Simulation summary

- defect chalcopyrite CdGa2S4 (space group I-4), element: Cd: r²SCAN, harmonic r2SCAN first phonon gap ω$_{top}$/ω$_{bottom}$ (no gap = 1) 1.2, zero-point energy (r2SCAN) 40.1 meV per atom, vibrational entropy S$_{vib}$ at 298 K (r2SCAN) 211.4 J/(mol K), centroid of the Cd-projected phonon DOS calculated with r2SCAN 99 1/cm, r²SCAN average force constant of cadmium 95 N/m, RMS displacement of Cd along one axis at 0 K (r2SCAN) 0.0454 angstrom; vs experiment: standard entropy = 226.1 J/(mol K) (298 K, heat capacity integration)